Computed values

We ran r²SCAN on Cs2SiTe3O12 [R-3m, #166] and found that its unit cell volume (hexagonal axes, 54 atoms) is 736.6 Å³ and its volume per atom is 13.64 Å³. When Zn5SeTe4 [Imm2] is calculated with r²SCAN, the unit cell volume (20 atoms) is 546.4 Å³. We ran r²SCAN on EuAgTeF [P4/nmm, #129] and found that its unit cell volume (8 atoms) is 178.1 Å³. When Ac3TaO7 [Cmcm] is calculated with r²SCAN+rVV10, the unit cell volume is 720.3 Å³, the number of formula units Z is 4 and the volume per atom is 16.37 Å³. We ran PBE on C49 TiSi2 [Cmcm] and found that its unit cell volume is 172.0 Å³, its number of formula units Z is 4 and its volume per atom is 14.34 Å³. When AuGaCl4 [I-4] is calculated with PBEsol, the unit cell volume is 327.0 Å³ and the number of atoms in the cell is 12. We ran SevenNet-l3i5 (machine-learned potential) on Nb3Ru4Ge4 [Immm, #71] (remark: doubtful: it relaxed to a cell whose proportions differ from the given one's by over 8%) and found that its unit cell volume is 348.3 Å³, its number of formula units Z is 2 and its volume per atom is 15.83 Å³. When Pt3PdSe8 [P2/m, #10] is calculated with rev-vdW-DF2, the unit cell volume (12 atoms) is 270.5 Å³. When Ti5Tl3 [Cmmm, #65] is calculated with PBEsol, the unit cell volume (16 atoms) is 295.0 Å³. When Sc2Ni3Sn2 [Cm, #8] is calculated with r²SCAN, the unit cell volume is 234.7 Å³ and the number of atoms in the cell is 14. When BeZnI2Br2 [C2, #5] is calculated with rVV10, the unit cell volume is 388.8 Å³ and the number of formula units Z is 2. We ran N12 on Ca3NbVO8 [Cm, #8] and found that its unit cell volume (26 atoms) is 356.6 Å³. When ScAlSe3 [Pnma] is calculated with r²SCAN+rVV10, the unit cell volume is 512.0 Å³, the number of atoms in the cell is 20 and the volume per atom is 25.60 Å³. When tetragonal YLF is calculated with PBEsol, the unit cell volume (24 atoms) is 284.4 Å³. When gallium bismuthide [P2/m, #10] is calculated with r²SCAN, the unit cell volume (2 atoms) is 52.40 Å³. When MgZnSi2O6 [C2/c, #15] is calculated with r²SCAN, the unit cell volume is 434.8 Å³ and the number of atoms in the cell is 40.